Computed values

formula  space group  system  method  lattice thermal conductivity [W/(m K)]  isotopically pure lattice thermal conductivity [W/(m K)]  lattice thermal conductivity in 100 nm grains [W/(m K)]  lattice thermal diffusivity [mm²/s]  isochoric heat capacity [MJ/(m³ K)]  heat capacity weighted anharmonic linewidth percent of frequency
brannerite-type MnO6V2  -  at a temperature of 600 K  r²SCAN+U  2.6  2.6  2.5  0.78  3.34  7.2
F7SnY  P21/c  at a temperature of 600 K  r2SCAN  1.5  1.5  1.4  0.55  2.71  6.9
CaO6Pt3  Cmmm  at a temperature of 600 K  r2SCAN  19  19  11  5.8  3.20  1.3
INaO6Sr2  P21/c  at a temperature of 300 K  r2SCAN  2.0  2.0  1.5  0.82  2.39  2.8